DFT-r2SCAN run on cubic Ba-Ru-Zn compound BaRuZn3 (Pm-3m) finished: D(EF) = 0.35 per eV per atom
DFT-r2SCAN run on orthorhombic Nb-Mo compound NbMo (Cmmm) finished: D(EF) = 0.59 per eV per atom
DFT-r2SCAN run on orthorhombic Ta-Nb-W compound TaNbW (Cmcm) finished: D(EF) = 0.95 per eV per atom
DFT-r2SCAN run on AlV2Se4 (Fd-3m) finished: D(EF) = 0.75 per eV per atom
DFT-r2SCAN run on MgCrIn5 (P4/mmm) finished: D(EF) = 0.39 per eV per atom
r2SCAN+rVV10 run on orthorhombic strontium platinum antimonide (Sr2Pt2Sb) (Immm) finished: D(EF) = 0.18 per eV per atom
DFT-r2SCAN run on Sc5Pt2Au2 (Cmce) finished: D(EF) = 0.79 per eV per atom
DFT-r2SCAN run on orthorhombic Hf-Zn-Al compound Hf2ZnAl5 (Pbam) finished: D(EF) = 0.28 per eV per atom
DFT-r2SCAN run on orthorhombic barium rhodium silicide (BaRh2Si2) (Fddd) finished: D(EF) = 0.55 per eV per atom
DFT-r2SCAN run on orthorhombic Au-Zn-Ga compound Au3ZnGa2 (Pmmn) finished: D(EF) = 0.20 per eV per atom
DFT-r2SCAN run on Ti2Rh5As (Pbam) finished: D(EF) = 0.11 per eV per atom
DFT-r2SCAN run on cubic molybdenum palladium platinum nitride (Mo3PdPtN) (P213) finished: D(EF) = 0.23 per eV per atom
DFT-r2SCAN run on trigonal Rh-In-Sn compound Rh3In2Sn (P-3m1) finished: D(EF) = 0.67 per eV per atom
DFT-r2SCAN run on tetragonal calcium tin germanide (Ca2SnGe2) (P4/mbm) finished: D(EF) = 0.39 per eV per atom
DFT-r2SCAN run on triclinic O8Te3Yb (P-1) finished: D(EF) = 0.46 per eV per atom
DFT-r2SCAN run on cubic Zr-Pt-Sn compound Zr6PtSn (Pm-3) finished: D(EF) = 1.08 per eV per atom